Simulation summary

DFT (PBEsol) predicts that Fe2Pd5 (C2/c, No. 15) has a polycrystalline longitudinal elastic wave velocity v_l of 4.993 km s⁻¹, a speed of sound (shear waves, polycrystal) of 2.377 km s⁻¹ and a θ_D from the mean sound velocity of 330.9 K. PET-OMAD-S (machine-learned potential) predicts that ZrAuGa (F-43m, No. 216) has a polycrystalline longitudinal elastic wave velocity v_l of 4.596 km s⁻¹, a speed of sound (shear waves, polycrystal) of 2.331 km s⁻¹ and a θ_D from the mean sound velocity of 286.1 K. DFT (PBEsol) predicts that Ba2Ag3In (Cm, No. 8) has a polycrystalline longitudinal elastic wave velocity v_l of 2.878 km s⁻¹, a speed of sound (shear waves, polycrystal) of 1.419 km s⁻¹ and a θ_D from the mean sound velocity of 157.0 K. HSE06 hybrid DFT gives ordered Cs0.5K1.5AuBi (Pm, No. 6) a polycrystalline longitudinal elastic wave velocity v_l of 1.984 km s⁻¹, a speed of sound (shear waves, polycrystal) of 1.025 km s⁻¹ and a θ_D from the mean sound velocity of 101.2 K.